DFT results

Crystal; Symmetry; Method; Remark; Net moment [μB/formula unit]
NaMgCuF6; P312; r2SCAN+rVV10; other calculations of this phase find no net moment; 2.00
Tl2HgSnTe4; I-42m, #121; r2SCAN+rVV10; -; 0.00
Lu8O11; P-1; DFT-r2SCAN; -; 0.00
CaRuInGe2; P21/m, #11; DFT-r2SCAN; -; 0.00